## CaTiF6 (space group #225), XPS F 1s signal, reference: LiF, in space group 225
r²SCAN results
core-electron binding energy shift (ΔCEBE): -0.38 eV
initial-state component of the XPS chemical shift: 0.38 eV
screening contribution to the core-level shift: -0.76 eV